Computed values

We ran GGA-PBE on HfO$_{2}$ (space group C2/m) and found that its conventional cell volume is 347.2 Å³ and its number of formula units Z is 8.

We ran r²SCAN on BaY$_{2}$BeO$_{5}$ (space group I4/mcm) and found that its conventional cell volume (36 atoms) is 445.7 Å³.

We ran r²SCAN on Fe3GaSi2 (space group P212121) and found that its conventional cell volume (24 atoms) is 279.4 Å³.

When CaBi$_{2}$ZrO$_{6}$ (space group R3) is calculated with GGA-PBEsol, the conventional cell volume (hexagonal axes) is 443.3 Å³ and the number of formula units Z is 3.

When Fe$_{5}$Ir$_{3}$ (space group Im-3m) is calculated with r²SCAN, the conventional cell volume is 211.4 Å³ and the number of formula units Z is 2.

When Zr$_{3}$Ti$_{2}$VCu$_{2}$ (space group C2) is calculated with PET-OMat-S (machine-learned potential), the conventional cell volume (Z = 2) is 279.5 Å³ and the volume per atom is 17.47 Å³.

We ran r²SCAN on hexagonal Ni$_{3}$Sn and found that its conventional cell volume is 100.2 Å³ and its number of formula units Z is 2.

When delta-Ni$_{2}$Al$_{3}$ is calculated with revPBE, the conventional cell volume is 70.53 Å³, the number of formula units Z is 1 and the volume per atom is 14.11 Å³.

When C11b Cr$_{2}$Al is calculated with MACE-MPA-0 (machine-learned potential), the conventional cell volume is 76.82 Å³ and the number of atoms in the cell is 6.

We ran HSE on hexagonal InGaO$_{3}$ and found that its conventional cell volume is 114.8 Å³ and its number of atoms in the cell is 10.

When Zr$_{3}$NiCuAuAl$_{3}$ (space group P-6) is calculated with r²SCAN, the conventional cell volume is 152.6 Å³ and the number of formula units Z is 1.

When KIr2Ge2 (space group I4/mmm) is calculated with r²SCAN, the conventional cell volume (10 atoms) is 197.8 Å³.